DFT results

| Formula | System | Method | Remark | ΔE_mix vs. isostructural 2D Pb2SSe and 2D Pb2STe [meV atom⁻¹] |
|---|---|---|---|---|
| Pb8S4Te3Se | sheet | DFT (LDA) | doubtful: it includes the strain energy of another functional's geometry | 0.449 |